{"formula": "palladium monotelluride", "sg": "Cmcm", "xc": "GGA-PBEsol", "unit cell volume (Z = 4) [Å³]": 179.6, "volume per atom [Å³]": 22.45}